We ran r2SCAN+rVV10 on spinel cadmium thioaluminate and found that its conventional cell volume (56 atoms) is 1080 Å³.